Simulation summary

Calculations on the PbTe(110) (Fm-3m)/ZnSnP2(110) (I-42d) interface with r2SCAN+rVV10 with HSE06 band edges yield a VBO (PbTe − ZnSnP2) of 0.0398 eV and a CBO (PbTe − ZnSnP2) of -1.29 eV.
With r2SCAN+rVV10 with HSE06 band edges, we obtain for the Bi2MoO6(100) (Pca2_1)/Si3N4(10-10) (P31c) interface a VBO (Bi2MoO6 − Si3N4) of -1.06 eV and a CBO (Bi2MoO6 − Si3N4) of -4.16 eV.
With r2SCAN+rVV10 with HSE06 band edges, we obtain for the KO(010) (Cmce)/Ba3In2O6(001) (I4/mmm) interface a VBO (KO − Ba3In2O6) of 0.34 eV and a CBO (KO − Ba3In2O6) of 2.46 eV.
With r2SCAN+rVV10 with HSE06 band edges, we obtain for Pnma P2O5(100) on Fm-3m CaO(100) a VBO (P2O5 − CaO) of -5.77 eV and a CBO (P2O5 − CaO) of -3.47 eV.
With r2SCAN+rVV10 with HSE06 band edges, we obtain for P4/nmm WO3(001) on P4/nmm SnO(001) a VBO (WO3 − SnO) of -2.00 eV and a CBO (WO3 − SnO) of -0.58 eV.
Calculations on the CaMoO4(001) (I4_1/a)/4H SiC(11-20) interface with r2SCAN+rVV10 with HSE06 band edges yield a VBO (CaMoO4 − SiC) of -2.85 eV and a CBO (CaMoO4 − SiC) of -1.17 eV.
Calculations on the CuGaS2(110) (I-42d)/BeSe(110) (F-43m) interface with r2SCAN+rVV10 with dielectric-dependent hybrid r2SCAN band edges yield a VBO (CuGaS2 − BeSe) of 0.71 eV.
Calculations on P-4m2 AlInP2(100) [zincblende (110)] on F-43m GaP(110) with r2SCAN+rVV10 (remark: not checked against measurements) yield a VBO (AlInP2 − GaP) of -0.02 eV and a CBO (AlInP2 − GaP) of 0.01 eV.
With r2SCAN+rVV10 with HSE06 band edges, we obtain for the ZnTe(110) (F-43m)/Na2Te(110) (Fm-3m) interface a VBO (ZnTe − Na2Te) of 0.867 eV and a CBO (ZnTe − Na2Te) of 0.181 eV.
Calculations on the PdF4(100) (Fdd2)/AlN(11-20) (P6_3mc) interface with r2SCAN+rVV10 with HSE06 band edges yield a VBO (PdF4 − AlN) of -0.77 eV and a CBO (PdF4 − AlN) of -3.46 eV.
With r2SCAN+rVV10 with HSE06 band edges, we obtain for the WSe2(0001) (P6_3/mmc)/Bi2Al4O9(100) (Pbam) interface a VBO (WSe2 − Bi2Al4O9) of 0.618 eV and a CBO (WSe2 − Bi2Al4O9) of -1.83 eV.
Calculations on R-3m YOF(0001) on P-3m1 MgI2(0001) with r2SCAN+rVV10 with HSE06 band edges yield a VBO (YOF − MgI2) of -0.97 eV and a CBO (YOF − MgI2) of 1.55 eV.
With r2SCAN+rVV10 with HSE06 band edges, we obtain for the LiH(100) (Fm-3m)/PbTiO3(100) (Pm-3m) interface a VBO (LiH − PbTiO3) of 0.945 eV and a CBO (LiH − PbTiO3) of 2.20 eV.
With r2SCAN+rVV10 with HSE06 band edges, we obtain for the CsAu(110) (Pm-3m)/Ag3PO4(110) (P-43n) interface a VBO (CsAu − Ag3PO4) of 1.22 eV and a CBO (CsAu − Ag3PO4) of 0.52 eV.
Calculations on the SrZn2As2(0001) (P-3m1)/MoSe2(0001) (P6_3/mmc) interface with r2SCAN+rVV10 with HSE06 band edges yield a VBO (SrZn2As2 − MoSe2) of 0.719 eV and a CBO (SrZn2As2 − MoSe2) of 0.405 eV.
Calculations on the NdOCl(001) (P4/nmm)/MgGeP2(001) (I-42d) interface with r2SCAN+rVV10 with HSE06 band edges (remark: 4f levels left out) yield a VBO (NdOCl − MgGeP2) of -2.69 eV and a CBO (NdOCl − MgGeP2) of 1.16 eV.